Calculated properties

r²SCAN with HSE06 band edges gives B vacancy in YAB (YAl3(BO3)4) (R32) (site 9e at 0.56 0 0.5) (remark: further charges may be stable) a PL FWHM (300 K, hole capture, initial charge -3) of 0.73 eV.